Computed values

## radium calcium bismuth sulfide Ra2Ca2Bi2S [I4/mmm]
r2SCAN+rVV10 results
V/N: 37 Å3/atom

## intermetallic Mn5Ga2Al [I4/mmm]
r²SCAN results
remark: not the ground state; doubtful: it relaxed to a cell whose proportions differ from the given one's by over 8%; without LO-TO splitting
highest optical phonon frequency at Γ: 288 cm⁻¹

## η-carbide-type Ti4Ni2O
r²SCAN results
magnetic polarization J: 0.40 T
spin polarization P at the Fermi energy: 42 %

## lanthanum manganese iron carbide LaMnFeC2 [I-4m2]
r²SCAN results
density of states at the Fermi energy: 0.38 per eV per atom

## intermetallic CuAg4Au5 [P4/mmm]
r²SCAN results
Cu–Au nearest-neighbor distance: 2.68 Å
Ag–Ag nearest-neighbor distance: 2.89 Å
Au–Au nearest-neighbor distance: 2.89 Å

## C14H16ClNO2 [P21]
r2SCAN+rVV10 results
average Bader charge of C: 0.22 e
average Bader charge of H: 0.05 e
average Bader charge of O: -1.17 e
average Bader charge of N: -1.25 e
average Bader charge of Cl: -0.24 e

## gold gallium telluride AuGaTe2 [Pna21]
HSE06 results
computed energy gap: 0.5 eV

## intermetallic Rh7Sn [Fm-3m]
r²SCAN results
ε_1 at 633 nm: -27
imaginary part of the dielectric function at 633 nm: 25

## MnCr2Se2S2 [F-43m]
r2SCAN shifted to the HSE06 gap results
absorption coefficient at 589 nm from direct transitions: 3.7 per μm
limiting efficiency of a 0.5-micrometre-thick solar cell based on the direct absorption spectrum: 14.9 %

## Ba2Sc2O5 [Pbam]
r²SCAN results
C44: 64.8 GPa
C55: 63.8 GPa
C66: 64.9 GPa

## BiSbTe3 [R3m]
the RPA on formation and cohesion (on r2SCAN's orbitals) results
RPA cohesive energy: 2.56 eV per atom
formation energy in the random phase approximation: -0.177 eV per atom

## RuPt15Si8 [F-43m]
PBEsol results
calculated density: 14.87 g/cm^3
energy relative to competing phases: -19 meV per atom
density of states at the Fermi energy: 0.22 per eV per atom